{"compound": "ZnAl2SiAs4", "space_group": "I-42m", "system": "temperature: 300, grain: 20", "method": "Boltzmann equation in r2SCAN", "r2SCAN BTE lattice thermal conductivity at 300 K, averaged over x, y and z [W/mK]": 30.66, "smallest principal value of the lattice thermal conductivity tensor at 300 K from the Boltzmann transport equation with r²SCAN [W/mK]": 30.63, "max-to-min anisotropy ratio of the phonon thermal conductivity at 300 K from r²SCAN BTE calculations": 1.00, "mean fractional phonon linewidth at T = 300 K from r²SCAN Boltzmann transport calculations [%]": 0.41, "ratio of coherence conductivity κc to total lattice thermal conductivity κL at 300 K (BTE with the r2SCAN functional) [%]": 0.31, "average lattice thermal conductivity at 300 K for a grain size of 20 nm (r2SCAN) [W/mK]": 4.1}
{"compound": "Pd2Si", "space_group": "R-3m", "method": "r²SCAN", "Pd–Si nearest-neighbor distance [Å]": 2.43}
{"compound": "zincblende aluminum arsenide", "space_group": "F-43m", "method": "G0W0 with spin-orbit coupling", "calculated bandgap energy [eV]": 2.35, "experimental value": "band gap 2.13 eV (zincblende, 300 K, indirect)"}
{"compound": "In2Ga2Sb3As", "space_group": "Pm", "method": "GGA-PBEsol", "min. optical phonon freq. at Γ (imag. as negative) [1/cm]": 33.58}
{"compound": "Mg4CuAu3", "space_group": "R-3m", "method": "r²SCAN", "remark": "metallic, and in good metals electrons carry most of the heat", "ratio of bulk to shear moduli (K/G)": 2.75, "speed of longitudinal sound waves [km s⁻¹]": 3.77, "sound velocity vT (shear mode) [km s⁻¹]": 1.86, "vm [km s⁻¹]": 2.09, "Debye characteristic temperature [K]": 242, "minimum lattice thermal conductivity [W/mK]": 0.63}
{"compound": "InCuOS", "space_group": "R-3m", "method": "GGA-PBEsol", "min. optical phonon freq. at Γ (imag. as negative) [1/cm]": 49.83}
{"compound": "amorphous In71Hf29 oxide", "method": "r2SCAN with HSE06's shift", "remark": "a learned potential made the glass", "index of refraction at 633 nm": 2.095}
{"compound": "Al2BiSb", "space_group": "I-42d", "system": "n-type conduction", "method": "HSE06 + SOC", "thermoelectric power (TEP) at 900 K with doping of 1e+18 per cubic centimetre [uV/K]": -580, "thermoelectric power (TEP) at 900 K with doping of 1e+19 per cubic centimetre [uV/K]": -403, "thermoelectric power (TEP) at 900 K with doping of 1e+20 per cubic centimetre [uV/K]": -245, "thermoelectric power (TEP) at 900 K with doping of 1e+21 per cubic centimetre [uV/K]": -109}
{"compound": "Pt7In", "space_group": "Fm-3m", "method": "r²SCAN", "compression modulus [GPa]": 244}
{"compound": "Cd2SnAs4", "space_group": "Pnma", "method": "r2SCAN+rVV10", "energy above the convex hull [meV atom⁻¹]": 15, "E_coh [eV per atom]": 2.77, "crystallographic density Dx [g/cm3]": 5.92, "formation energy per atom including spin-orbit coupling [eV per atom]": -0.144}
{"compound": "Zn2FeAl3O8", "space_group": "R-3m", "method": "r2SCAN+U", "⟨q_Bader⟩(Zn) [e]": 1.34, "⟨q_Bader⟩(Fe) [e]": 1.92, "⟨q_Bader⟩(Al) [e]": 2.58, "⟨q_Bader⟩(O) [e]": -1.54}
{"compound": "RaAm(PO4)2", "space_group": "C2/c", "method": "r²SCAN", "effective mass of electrons [m_0]": 5.80}